Computed values

layered Ti3Li2O7, 300 K
functional: r²SCAN
κL along a: 2.6 W/(m K)
κL,b: 6.8 W/(m K)
κ_lat (c axis): 5.0 W/(m K)

ScSbO4 [P21/c], at 600 K
functional: r²SCAN
lattice thermal conductivity: 9.8 W/(m K)
lattice thermal conductivity without isotope scattering: 9.8 W/(m K)
lattice thermal conductivity κL for 100 nm grains: 7.0 W/(m K)
thermal diffusivity α (lattice only): 3.1 mm²/s
CV: 3.21 MJ/(m³ K)
heat-capacity-weighted phonon–phonon linewidth in per cent of frequency: 2.5

NbNi3 [Pmmn], at 600 K
functional: r²SCAN
remark: metallic, and in good metals electrons carry most of the heat; by r2SCAN, their part is 30 W/(m K) at 300 K; the lattice part leaves out scattering by electrons, so may be too high
κL along a: 6.8 W/(m K)
κL,b: 7.8 W/(m K)
κ_lat (c axis): 6.0 W/(m K)

zircon-type VHoO4, 600 K
functional: r²SCAN
lattice thermal conductivity: 4.1 W/(m K)
lattice thermal conductivity without isotope scattering: 4.1 W/(m K)
lattice thermal conductivity κL for 100 nm grains: 3.3 W/(m K)
thermal diffusivity α (lattice only): 1.4 mm²/s
CV: 2.87 MJ/(m³ K)
heat-capacity-weighted phonon–phonon linewidth in per cent of frequency: 4.4